Simulation summary

Calculations on a (010)-oriented surface of orthorhombic PdIrB (space group Fdd2) (B termination above IrPd) with r2SCAN yield an out-of-plane displacement of outer boron atoms (positive away from the slab centre) of -0.61 angstrom.
With r2SCAN, we obtain for the (001) surface of Ga (space group Cmce) (ending in Ga over Ga) an out-of-plane displacement of outer gallium atoms (positive away from the slab centre) of -0.49 angstrom.